Calculated properties

Crystal & Symmetry & Case & Theory & γ$_{el}$ [mJ/(mol K²)] \\
\hline
MnFeCo$_6$ & Cmmm & - & PBEsol+DMFT & 79.872 \\
FeIn$_5$ & I4/mcm & - & PBEsol+DMFT & 77.34 \\
MoWPt10 & C2/m & - & PBEsol+DMFT & 30.36 \\
MnInAl & Pmmm & - & PBEsol+DMFT & 45.30 \\
Cr8Al & I4/mmm & - & PBEsol+DMFT & 17.415 \\
L10 VRh & - & - & PBEsol+DMFT & 7.332 \\
TaNiB & Cmcm & at 4 GPa & PBEsol+DMFT & 2.976 \\
MoNb$_2$CN$_2$ & I4/mmm & - & PBEsol+DMFT & 9.108 \\
ZrNi2Ge2 & I4/mmm & - & PBEsol+DMFT & 6.810 \\
PdCu$_4$ & P4$_2$/m & - & PBEsol+DMFT & 4.095 \\
Ti$_4$AlGeN$_2$ & P-6m2 & - & PBEsol+DMFT & 9.896 \\
Sn$_2$TiSe$_4$Te$_2$ & C2/m & - & PBEsol+DMFT & 7.893 \\
TaMoCo$_5$Pt & C2 & - & PBEsol+DMFT & 32.896 \\
RuPt & Pm-3m & - & PBEsol+DMFT & 8.604 \\
Pd$_6$Ag$_3$AuSn$_2$ & Cm & - & PBEsol+DMFT & 7.87 \\
Ta$_2$Co & I4/mcm & - & PBEsol+DMFT & 6.024 \\
LaCo2Ag & P4/mmm & - & PBEsol+DMFT & 75.96 \\
La2Co2Al & Immm & - & PBEsol+DMFT & 9.880 \\
La2Fe17 & R-3m & -2% biaxial strain in the (0001) plane & PBEsol+DMFT & 286.7 \\
La3Ni2 & Fmmm & - & PBEsol+DMFT & 16.680 \\
Co$_2$AlSi$_2$ & P-3m1 & (0001) biaxial strain, ε = -2% & PBEsol+DMFT & 3.605 \\
ordered Hf$_{0.25}$Zr$_{0.5}$Ti$_{0.25}$N & Pmm2 & - & PBEsol+DMFT & 1.902 \\
FeTi$_2$Ga$_2$ & P4/mbm & (001) biaxial strain, ε = -3% & PBEsol+DMFT & 20.025 \\
RbRuO$_3$ & R-3m & lattice fixed to that of KRuO$_3$ & PBEsol+DMFT & 7.345 \\